Zn(C2H5N5)(CO3) (No. 33) / r2SCAN+rVV10 / mass per unit volume: 1.86 g/cc / energy relative to competing phases: 99 meV atom⁻¹ / cohesive energy (E_coh): 4.61 eV per atom
Fe4Si2Y (No. 58), neutral vacant Fe site (VFe), site 4g at 0.44 0.15 0, Fe-rich / r2SCAN / defect formation energy: 1.61 eV
CePd2Sn2 (No. 11) / r2SCAN (remark: the magnetic order is undecided) / magnetic moment: 0.22 μB/atom
Sn2SbTe (I41/amd) / r2SCAN+rVV10 / volume-normalized absorption cross section of a small nanosphere in water (400–700 nm): 7.7 μm²/μm³ / volume-normalized absorption cross section of a small nanosphere in water (700–1350 nm): 2.6 μm²/μm³
Co2GeSc2 (No. 15) / r2SCAN / NN Co–Co separation: 2.22 Å / shortest Co–Ge distance: 2.42 Å / shortest Sc–Co distance: 2.71 Å
CNa3O7PSr (No. 4) / r2SCAN / clamped-ion dielectric permittivity ε(∞): 2.42 / ionic contribution to the dielectric constant: 6.63 / optical refractive index: 1.55 / refractive index anisotropy (Δn): 0.037 / optical reflectivity at photon energies below Eg: 0.047 / electronic polarisability: 12.6 Å³ per formula unit; vs measured: refractive index = 1.564 (crawfordite, at 589 nm, middle principal value)
HfNb5 (No. 12) / HSE06 / lowest zone-centre optic mode frequency (negative when imaginary): 83.49 1/cm
NO4Y (No. 54), mobile electrons / HSE06 with spin–orbit coupling (remark: The electrons are so heavy that they may hop rather than move in bands, which the calculation assumes) / maximum PF/τ at 300 K: 8.1 ×10¹⁰ W/(m K² s) / maximum PF/τ at 600 K: 10 ×10¹⁰ W/(m K² s) / maximum PF/τ at 900 K: 11 ×10¹⁰ W/(m K² s)
Bi2GeSnTe5 (No. 160) / r2SCAN+rVV10 (remark: without LO-TO splitting) / highest Γ-point phonon frequency: 175 1/cm
C8H10I2 (C2/c) / HSE06 / calculated direct band gap: 4.41 eV / calculated band gap with SOC: 4.30 eV / calculated direct gap Eg,dir with spin-orbit coupling included: 4.36 eV
GaKS3SeSn (No. 1) / PBEsol / electron effective mass: 0.40 m0
Br5CdK2Li (No. 36) / r2SCAN+rVV10 / me*[100]: 0.36 m0 / electron effective mass along the b axis: 0.44 m0 / effective electron mass in the c direction: 0.52 m0
AlCuSe4Zn2 (No. 121), Pm substituting for Cu (PmCu) / r2SCAN with HSE06 band edges (remark: 4f levels left out) / (2+/1+) CTL above the VBM: 1.71 eV / (2+/1+) CTL below the CBM: 0.53 eV
LaPdRhSbSn (No. 129) / r2SCAN / ρλ along the worst axis: 18.8 ×10⁻¹⁶ Ω m² / current spin polarisation P: 5 %
CuNa2S4Si (No. 82) / r2SCAN shifted to the HSE06 gap / real part of the refractive index at 589 nm with the electric field perpendicular to c: 2.88 / nc(589 nm): 1.77
N4YZr3 (No. 221) / PBEsol with the coupling to phonons / Sommerfeld constant γ: 8.56 mJ/(mol K²)
AuNbPd2 (No. 6) / r2SCAN / intensity reflection coefficient at 450 nm: 54 % / intensity reflection coefficient at 550 nm: 56 % / intensity reflection coefficient at 633 nm: 58 % / intensity reflection coefficient at 650 nm: 58 %
C18H30N8NiO10 (No. 2) / r2SCAN+rVV10 / E_VBM − E_VBM(opposite spin): 0.15 eV / energy separation between the spin-up and spin-down conduction band minima: 0.00 eV
Cu4Hf2Si4Ti (No. 71) / r2SCAN / single-crystal elastic constant C11: 284 GPa / single-crystal elastic constant C12: 122 GPa / single-crystal elastic constant C13: 94.6 GPa / single-crystal elastic constant C22: 250 GPa / single-crystal elastic constant C23: 85.5 GPa / single-crystal elastic constant C33: 313 GPa
Ca2S3Te2Zn3 (No. 160) / MACE-MPA-0 (machine-learned potential) (remark: without LO-TO splitting) / highest Γ-point phonon frequency: 285 1/cm
In2Se3 (No. 44), Mg substituting for In (MgIn), in the growth that favours it most / r2SCAN+rVV10 with HSE06 band edges (remark: further charges may be stable) / ΔEf(q = 0) with the Fermi energy at the VBM: 0.68 eV / ΔEf(q = -1) with the Fermi energy at the VBM: 1.20 eV
Co2ZnZr (No. 139), on the lattice of VCo2Zn / PET-OMat-S (machine-learned potential) / lowest zone-centre optic mode frequency (negative when imaginary): 254.0 1/cm
IrSb6O12 (R-3) / HSE06 / calculated direct band gap: 1.41 eV
Al5Co2Y3 (No. 127) / r2SCAN / ωp: 1.77 eV / √⟨v_F²⟩: 1.86 ×10⁵ m/s / λ × ρ0: 33.6 ×10⁻¹⁶ Ω m² / minimum plasma frequency: 1.39 eV / max. plasma freq.: 2.35 eV / product of bulk resistivity and mean free path (ρ0λ) along the optimal axis: 22.0 ×10⁻¹⁶ Ω m²
NiPt4Rh4 (No. 139) / r2SCAN / NN Rh–Rh separation: 2.66 Å / NN Pt–Pt separation: 2.69 Å / shortest Ni–Pt distance: 2.70 Å
AlPtSr (No. 129) / r2SCAN / imaginary part of the dielectric constant due to interband transitions at 0.5 eV: 42 / imaginary part of the dielectric constant due to interband transitions at 0.75 eV: 20 / imaginary part of the dielectric constant due to interband transitions at 1 eV: 17 / imaginary part of the dielectric constant due to interband transitions at 1.25 eV: 20 / imaginary part of the dielectric constant due to interband transitions at 1.5 eV: 14 / imaginary part of the dielectric constant due to interband transitions at 2 eV: 15
C16H14MnN8 (P21/c) / r2SCAN+rVV10 shifted to the HSE06 gap / direct-transition absorption onset at α = 1 × 10⁴ cm⁻¹: 4.17 eV / calculated onset–gap separation (E_onset − E_gap): 0.26 eV / direct-transition absorption onset at α = 10 × 10⁴ cm⁻¹: 6.14 eV / α_direct at λ = 589 nm: 0.00 per μm / ideal PCE at 0.5 μm absorber thickness (direct transitions only): 0.0 %
ordered RhGe0.25Si0.75 (No. 6) / r2SCAN / bulk modulus B0: 201 GPa
BiGeSbSe4 (No. 160) / LDA / bulk modulus B0: 48 GPa
CaHf(BO3)2 (R-3), at 300 K / r2SCAN / frequency ω at which the normalized cumulative κL of 100 nm grains reaches 50%: 82 1/cm / frequency ω at which the normalized cumulative κL of 100 nm grains reaches 90%: 228 1/cm
Ga2PdSrZn (No. 119) / r2SCAN / Fermi-level DOS projected onto Sr 4d orbitals (per eV per Sr atom): 0.65 / Fermi-level DOS projected onto Pd 4d orbitals (per eV per Pd atom): 0.29 / Fermi-level DOS projected onto Zn 3d orbitals (per eV per Zn atom): 0.015 / Fermi-level DOS projected onto Ga 4s orbitals (per eV per Ga atom): 0.061 / Fermi-level DOS projected onto Ga 4p orbitals (per eV per Ga atom): 0.69
Rh5UZn2 (No. 139) / r2SCAN / μ0M: 0.050 T / Fermi-level spin polarization: -19 %